First-principles data

Compound  Space group  Functional  Result
Ca5Ag4  C2/m  DFT-r2SCAN  unscreened free-electron (Drude) plasma energy 3.87 eV; smallest eigenvalue of the unscreened plasma frequency tensor 3.48 eV; lowest plasmon energy ħω_pl 9.07 eV; −ε1/ε2 at 633 nm 1.2; total solar absorptance of an opaque surface 27 %; T_lum (film thickness 10 nm) 48 %
CaPdIn5  P4/mmm  DFT-r2SCAN  unscreened free-electron (Drude) plasma energy 5.79 eV; smallest eigenvalue of the unscreened plasma frequency tensor 5.11 eV; lowest plasmon energy ħω_pl 11.60 eV; −ε1/ε2 at 633 nm 0.83; total solar absorptance of an opaque surface 27 %; T_lum (film thickness 10 nm) 22 %
ScPd4Au4  I4/mmm  DFT-r2SCAN  unscreened free-electron (Drude) plasma energy 5.14 eV; smallest eigenvalue of the unscreened plasma frequency tensor 4.66 eV; −ε1/ε2 at 633 nm 0.26; total solar absorptance of an opaque surface 40 %; T_lum (film thickness 10 nm) 27 %; hyperbolic bandwidth 0.00 eV
La3Pt8Al  R3m  DFT-r2SCAN  unscreened free-electron (Drude) plasma energy 2.96 eV; smallest eigenvalue of the unscreened plasma frequency tensor 2.80 eV; lowest plasmon energy ħω_pl 12.03 eV; total solar absorptance of an opaque surface 45 %; T_lum (film thickness 10 nm) 20 %; hyperbolic bandwidth 0.00 eV